* Be(101̄0)/monoclinic ZrO₂(111̄): r²SCAN+rVV10 minimum interfacial distance 1.58 Å, interface dipole Δ 0.87 eV
* Rh₃Ni₁₂Co (P4/mmm, tetragonal): r2SCAN electric field gradient Vzz at Co 4.88 ×10²¹ V/m², (Vxx − Vyy)/Vzz at the Co site 0.00, magnitude of the Co quadrupole coupling constant 49.5 MHz, highest NQR transition frequency for Co 10.6 MHz
* Pm₃S₄ (I4̄3d, cubic): r²SCAN+rVV10 ΔEf -2.4 eV/atom
* AlOCl, sheet: HLE17 CBM depth below vacuum 4.8 eV
* AlLiK₂H₆ (R3̄m, rhombohedral), Kᵢ, in equilibrium with the competing phases the host would decompose into: r²SCAN with HSE06 band edges E_f(q = +1, EF = E_VBM) 0.48 eV, E_f(q = 0, EF = E_VBM) 4.07 eV
* MoNiO₃ (Cmcm, orthorhombic): r²SCAN+U cell volume per atom 10 A^3/atom
* non-crystalline Si₀.₄₂₈₆N₀.₅₇₁₄, C(Si), ⟨…⟩ over sites: r2SCAN (remark: the same calculation in HSE06 failed its lab check in oxides; a learned potential made the glass) (1+/0) thermodynamic transition level above the valence band edge 0.04 eV, (0/1−) thermodynamic transition level above the valence band edge 2.27 eV, (1−/2−) thermodynamic transition level above the valence band edge 1.75 eV, (0/2−) thermodynamic transition level above the valence band edge 2.01 eV
* Co₂AsO₄Cl (P2₁/m, monoclinic): r²SCAN+U n(Co 3d) per atom summed over filled states 7.2, normalized first moment of the occupied Co 3d projected density of states about the VBM -2.50 eV, n(As 4s) per atom summed over filled states 0.5, normalized first moment of the occupied As 4s projected density of states about the VBM -9.22 eV, n(As 4p) per atom summed over filled states 1.2, normalized first moment of the occupied As 4p projected density of states about the VBM -5.26 eV
* Ag2HgSiS4 (Pmn21), electrons: HSE06 with spin–orbit coupling Seebeck coefficient α for a doping density of 1e+18/cm³ at 900 K -451 μV/K, Seebeck coefficient α for a doping density of 1e+19/cm³ at 900 K -258 μV/K, Seebeck coefficient α for a doping density of 1e+20/cm³ at 900 K -102 μV/K
* C₁₄H₁₂BrClN₂O₄ (P2₁, monoclinic): r²SCAN+rVV10 electric field gradient Vzz at Br 74.3 ×10²¹ V/m², (Vxx − Vyy)/Vzz at the Br site 0.06, magnitude of the Br quadrupole coupling constant 555 MHz, highest NQR transition frequency for Br 277 MHz, electric field gradient Vzz at Cl 36.6 ×10²¹ V/m², (Vxx − Vyy)/Vzz at the Cl site 0.02
* Y6PdTe2 (Pnma): r²SCAN+rVV10 n(Y 4d) per atom summed over filled states 2.1, centroid of the occupied Y 4d PDOS (EF = 0) -1.67 eV, n(Pd 4d) per atom summed over filled states 9.2, centroid of the occupied Pd 4d PDOS (EF = 0) -3.51 eV, n(Te 5s) per atom summed over filled states 1.6, centroid of the occupied Te 5s PDOS (EF = 0) -12.49 eV
* Ru₂CaAs₂ (I4/mmm, tetragonal): r²SCAN with spin–orbit coupling (remark: The undoped crystal's own electrons and holes change the coefficient by 10 μV/K or more up to 10²¹ per cm³ at 300 K, up to 10²¹ at 600 K and up to 10²¹ at 900 K, and the second set's often at heavier doping and lower temperature too. Those values, of which some even have their sign reversed, hang on the overlap, and on giving electrons and holes the same relaxation time. r2SCAN can close a real gap. HSE06 gives these bands no gap) carrier concentration n = p in the undoped material at 300 K 4.1e+21 cm^-3, carrier concentration n = p in the undoped material at 600 K 4.2e+21 cm^-3, carrier concentration n = p in the undoped material at 900 K 4.2e+21 cm^-3
* AgCsF₃ (I4/mcm, tetragonal), (110) slab, outermost layer a half-occupied layer of Cs, subsurface F: r2SCAN mean tensile surface stress (τ11 + τ22)/2 0.4 N/m
* MoTi₅Si₂ (P4̄m2, tetragonal): PBEsol lowest Γ-point phonon frequency excluding acoustic modes (imaginary reported as negative) 110.4 cm⁻¹
* PtV₂HfS₈ (C2/m, monoclinic), at the lattice parameters of HfSn₂PtS₈: r2SCAN lowest Γ-point phonon frequency excluding acoustic modes (imaginary reported as negative) -240.5 cm⁻¹
* NpLa₃K₄Se₈ (R3̄m, rhombohedral): r²SCAN+rVV10 magnetization 0.093 T
* Pt₂S₃Te (P3m1, trigonal), (0001)-plane biaxial strain: +1.5%: LDA+SOC theoretical energy band gap 0.0 eV
* Al₃CuRu₂ (Pm, monoclinic), at the lattice parameters of Ag₂CuAl₃: r2SCAN N(E) within ~0.2 eV of EF 0.753 states/eV per atom, Drude ħω_p (rms average over x, y and z) 2.935 eV, product of resistivity and electron mean free path, averaged over directions 15.45 10⁻¹⁶ Ω m²
* TiB₂/AlN(0001) contact: r²SCAN with HSE06 band edges (remark: this method failed its lab check) n-type barrier height 3.07 eV, p-type barrier height 2.54 eV
* TaO₂(100)/AlF₃(0001), coincidence cell 3: r²SCAN+rVV10 minimum interfacial distance 1.89 Å, interface dipole Δ -2.26 eV
* ScH₂/ZnSe(001) contact: r²SCAN with HSE06 band edges (remark: this method failed its lab check) n-type barrier height 0.53 eV, p-type barrier height 1.76 eV
* La3Ni2Si2N3 (I4/mmm): r2SCAN Bader volume averaged over La sites 19.8 Å^3, Bader volume averaged over Ni sites 14.2 Å^3, Bader volume averaged over Si sites 11.4 Å^3, Bader volume averaged over N sites 16.2 Å^3
* NbPd₃(001)/Gd₃BiO₃(100): r²SCAN+rVV10 minimum interfacial distance 2.00 Å, interface dipole Δ 1.99 eV
* ZrScP (P6̄2m, hexagonal): r2SCAN ρλ along the worst axis 48.4 ×10⁻¹⁶ Ω m²